Simulation summary

Compound  System  experimental value  Method  Remark  Result
Rb2TeCl6(111) contacted by CoSn2(100)  -  -  r²SCAN+rVV10 with HSE06 band edges  this method failed a lab check: a barrier's change between two metals on one substrate  n-type Schottky barrier height 0.73 eV; p-type Schottky barrier height 2.34 eV
tetragonal GeO2(101) contacted by NiSi(011), lattice match 2  -  -  r²SCAN+rVV10 with HSE06 band edges  this method failed a lab check: a barrier's change between two metals on one substrate  n-type Schottky barrier height 0.413 eV; p-type Schottky barrier height 3.34 eV
Pm-3m ErMg(110) on Ia-3 Gd2O3(110)  -  -  r²SCAN+rVV10 with HSE06 band edges  this method failed a lab check: a barrier's change between two metals on one substrate; 4f levels left out  n-type Schottky barrier height 0.87 eV; p-type Schottky barrier height 4.52 eV
H interstitial at the ScSi/Si interface with ScSi(010) ∥ Si(001)  1.69×10¹⁴/cm²  -  r2SCAN  the Fermi level reaches a band edge; an idealized interface; this method failed its lab check  electron Schottky barrier height -0.04 eV; barrier height for hole injection from the contact 0.82 eV
3C-SiC(110) covered by Cr3Ga  -  -  r²SCAN with HSE06 band edges  this method failed its lab check  n-type Schottky barrier height 0.53 eV; p-type Schottky barrier height 1.69 eV
InN(11-20) contacted by Ni3S2(01-12)  -  -  r²SCAN+rVV10 with HSE06 band edges  this method failed a lab check: a barrier's change between two metals on one substrate  n-type Schottky barrier height -0.542 eV; p-type Schottky barrier height 1.23 eV
α-Ga2O3(11-20) covered by MoN  -  -  r²SCAN with HSE06 band edges  this method failed its lab check  n-type Schottky barrier height 0.32 eV; p-type Schottky barrier height 4.30 eV
tetragonal BaTiO3(210) contacted by MoB2(10-14)  -  -  r²SCAN+rVV10 with HSE06 band edges  this method failed a lab check: a barrier's change between two metals on one substrate  n-type Schottky barrier height 0.28 eV; p-type Schottky barrier height 3.01 eV
Pb(001) on Ta2O5(100) (B-type pentoxide structure)  -  -  r²SCAN+rVV10 with HSE06 band edges  -  n-type Schottky barrier height 0.41 eV
Sc5Si3 on BeTe(001)  -  -  r²SCAN with HSE06 band edges  this method failed its lab check  n-type Schottky barrier height 1.24 eV; p-type Schottky barrier height 1.17 eV
InGaP2(110) covered by Zr5Ge3  -  -  r²SCAN with HSE06 band edges  this method failed its lab check  n-type Schottky barrier height 0.87 eV; p-type Schottky barrier height 0.86 eV
SiGe(100) covered by TaC  -  -  r²SCAN with HSE06 band edges  this method failed its lab check  n-type Schottky barrier height 0.66 eV; p-type Schottky barrier height 0.38 eV
SiGe(110) contacted by Zr5Ge3(10-10)  -  -  r²SCAN+rVV10 with HSE06 band edges  this method failed a lab check: a barrier's change between two metals on one substrate  n-type Schottky barrier height 0.68 eV; p-type Schottky barrier height 0.33 eV
GaN(0001) covered by Zr  -  -  r²SCAN with HSE06 band edges  this method failed its lab check  n-type Schottky barrier height 2.29 eV; p-type Schottky barrier height 0.87 eV
SiO2(001) [P4_32_12] contacted by TiSe(10-10)  -  -  r²SCAN+rVV10 with HSE06 band edges  this method failed a lab check: a barrier's change between two metals on one substrate  n-type Schottky barrier height 2.95 eV; p-type Schottky barrier height 4.64 eV
monolayer HfS2 on MoSi2(110)  -  -  r²SCAN+rVV10 with HSE06 band edges  this method failed a lab check: a barrier's change between two contacts, against spectra  n-type Schottky barrier height 0.282 eV; p-type Schottky barrier height 1.77 eV
CuScO2(11-20) contacted by tetragonal YSi2(001)  -  -  r²SCAN+rVV10 with HSE06 band edges  this method failed a lab check: a barrier's change between two metals on one substrate  n-type Schottky barrier height 1.32 eV; p-type Schottky barrier height 2.33 eV
monolayer HfSe2 on NbSe2  -  -  r²SCAN+rVV10 with HSE06 band edges  this method failed a lab check: a barrier's change between two contacts, against spectra  n-type Schottky barrier height 0.888 eV; p-type Schottky barrier height 0.248 eV
AlN(0001) covered by ZrAg  -  -  r²SCAN with HSE06 band edges  this method failed its lab check  n-type Schottky barrier height 2.51 eV; p-type Schottky barrier height 3.10 eV
Cu2CdSiTe4(001) contacted by YAg(111)  -  -  r²SCAN+rVV10 with HSE06 band edges  this method failed a lab check: a barrier's change between two metals on one substrate  n-type Schottky barrier height 0.91 eV; p-type Schottky barrier height 0.23 eV
SrZn2As2(10-11) contacted by Au(111)  -  -  r²SCAN+rVV10 with HSE06 band edges  this method failed a lab check: a barrier's change between two metals on one substrate  n-type Schottky barrier height 0.807 eV; p-type Schottky barrier height 0.280 eV
CaF2(110) contacted by MgB2(10-11)  -  -  r²SCAN+rVV10 with HSE06 band edges  this method failed a lab check: a barrier's change between two metals on one substrate  n-type Schottky barrier height 2.91 eV; p-type Schottky barrier height 6.58 eV
Si(111) contacted by Al(111)  -  Al on Si: Schottky barrier for electrons = 0.68 eV (300 K, n-type), Schottky barrier for holes = 0.58 eV (p-type, typical value)  r²SCAN+rVV10 with HSE06 band edges  this method failed a lab check: a barrier's change between two metals on one substrate  n-type Schottky barrier height 0.501 eV; p-type Schottky barrier height 0.615 eV
Pt3Sn on Si(110)  -  -  r²SCAN with HSE06 band edges  this method failed its lab check  n-type Schottky barrier height 0.70 eV; p-type Schottky barrier height 0.42 eV